r2SCAN gives Mg3Y2Au4 (space group P-3m1) a volume of the conventional unit cell of 189.4 Å³ and a number of atoms in the cell of 9.
r2SCAN predicts that PtCo2NiSi8 (space group C2/m) has a unit cell volume of 320.2 Å³ and a number of formula units Z of 2.
r²SCAN+D4 gives CSCl6 (space group P-1) a volume of the unit cell (16 atoms) of 419.7 Å³.
PBE+U gives ZrTi3S8 (space group Cmmm) a volume of the unit cell of 509.4 Å³ and a number of formula units Z of 2.
HISS gives Ag2In (space group Cmcm) a unit cell volume of 229.5 Å³ and a number of formula units Z of 4.
PBEsol predicts that ZrHgSe2 (space group R3m) has a cell volume (hexagonal axes, Z = 3) of 311.6 Å³ and a volume per atom of 25.97 Å³.
r²SCAN+rVV10 predicts that KSr2NF2 (space group P-3m1) has a unit cell volume (Z = 1) of 111.0 Å³.
HSE06 predicts that Rh5Pt (space group P-62m) has a unit-cell volume of 82.85 Å³ and a number of formula units Z of 1.
PET-MAD-S 1.6+D3(BJ) (machine-learned potential) predicts that Sb2S3 (antimony sulfide) (space group Pmn2_1) has a volume of the conventional unit cell (10 atoms) of 292.9 Å³.
PBEsol gives Cu2SiTe3 (space group Cmc21) a volume of the conventional unit cell (Z = 4) of 608.6 Å³.
PBEsol gives RuPtGeSi (space group P2_1) a unit-cell volume (Z = 2) of 111.2 Å³.
PET-MAD-S 1.6 (machine-learned potential) gives K6CdCl8 (space group Fm-3m) a unit cell volume (Z = 4) of 1929 Å³.